DFT (LDA) predicts that rhombohedral PtBaGe₂ (space group R-3m, rhombohedral) has a unit cell volume (hexagonal axes, 12 atoms) of 270.9 Å³.